ScHfRh<sub>2</sub> (space group P4/mmm, #123) by r2SCAN => ε<sub>2</sub>^inter(0.5 eV) 50, ε<sub>2</sub>^inter(0.75 eV) 21, ε<sub>2</sub>^inter(1 eV) 10, ε<sub>2</sub>^inter(1.25 eV) 9.3, ε<sub>2</sub>^inter(1.5 eV) 11, ε<sub>2</sub>^inter(2 eV) 9.0